First-principles data

At the r2SCAN+rVV10 shifted to the HSE06 gap level, C23H27N3O3S (space group P1) shows a direct optical absorption onset E_onset at 10 μm⁻¹ of 2.07 eV.